Calculated properties

According to r²SCAN+rVV10, Pt2NiPdO8 [P-1] has an average volume per atom of 10.9 Å^3/atom. At the Boltzmann equation in PET-MAD, on a structure that the potential relaxed and DFT didn't level, La2BiTh2O3NTe [P2221, no. 17] (temperature: 300) shows an off-diagonal share of the lattice thermal conductivity at 300 K in an MLIP-based BTE calculation of 4.00 %, a four-phonon scattering fraction for heat-carrying phonons at 300 K (BTE, MLIP) of 8.0 %, a thermal-conductivity-weighted median phonon mean free path at 300 K from the BTE with a machine-learning interatomic potential of 40.3 nm, a κ_ph(300 K) along a from Boltzmann transport with a machine-learned force field of 2.59 W/(m K), a MLIP-BTE κ_l ∥ b at 300 K of 8.38 W/(m K) and a c-axis lattice thermal conductivity at 300 K from the Boltzmann transport equation with a machine-learned potential of 8.53 W/(m K). At the HSE06 hybrid DFT level, CaPr2S3 [P-3m1, no. 164] (in the unit cell of CaLu2S3) shows a calculated E_g of 0.00 eV. According to HSE06 hybrid DFT, Ta2NbMo3C3 [P3m1, no. 156] has a calculated E_g of 0.00 eV. At the DFT-LDA level, Ge3SnSe2Te2 [P4mm] shows a calculated E_g of 0.33 eV. According to r²SCAN+rVV10, LaPaTe4 [P21/m, no. 11] has a DOS at the Fermi level of 0.23 per eV per atom. According to r2SCAN meta-GGA, V2Mo6Al [C2/m, no. 12] has a calculated E_g of 0.00 eV. At the r2SCAN meta-GGA level, Sc2Ir2B [Pmc21] shows a ρ of 10.94 g/cc, an energy above the lowest-energy combination of other phases of 107 meV/atom, a cohesive energy per atom of 6.62 eV/atom and a DOS at the Fermi level of 0.21 per eV per atom. According to r²SCAN+rVV10, Ca2P2S6 [R-3, no. 148] has an energy above the convex hull of 74 meV/atom, a cohesive energy per atom of 4.19 eV/atom and a ρ of 2.35 g/cc. At the Boltzmann equation in the hybrid HSE06 level, MnZr2Se4 [C2/m, no. 12] (remark: without scattering by electrons or spins, k-mesh untested; metallic, and in good metals electrons carry most of the heat; the lattice part leaves out scattering by electrons, so may be too high) shows a κ_L anisotropy (max/min) at 300 K from the HSE06 phonon BTE of 1.67, a LTC in the most thermally resistive direction at 300 K from the phonon Boltzmann equation at the HSE06 level of 1.55 W/(m K) and a directionally averaged HSE06 κ_L at 300 K of 1.94 W/(m K). According to r²SCAN + spin-orbit coupling, conduction electrons in Ca2Sn [Pnma, no. 62] (remark: The undoped crystal's own electrons and holes change the coefficient by 10 μV/K or more up to 10¹⁹ per cm³ at 600 K and up to 10²⁰ at 900 K, and the second set's often at heavier doping and lower temperature too. Those values hang on the gap, and on giving electrons and holes the same relaxation time. r2SCAN usually makes a gap too narrow. HSE06 gives these bands a gap of 0.37 eV) has a Seebeck coefficient at 900 K and a carrier concentration of 1e+18 cm⁻³ of -84 μV K⁻¹, a Seebeck coefficient at 900 K and a carrier concentration of 1e+19 cm⁻³ of -179 μV K⁻¹, a Seebeck coefficient at 900 K and a carrier concentration of 1e+20 cm⁻³ of -251 μV K⁻¹ and a Seebeck coefficient at 900 K and a carrier concentration of 1e+21 cm⁻³ of -110 μV K⁻¹. According to r²SCAN+rVV10, KTlO [C2/m] (at 300 K) has a κ-weighted median phonon group velocity for transport along the most conductive direction of 1.2 km/s and a median heat-carrier lifetime in the most thermally conductive direction of 9.5 ps.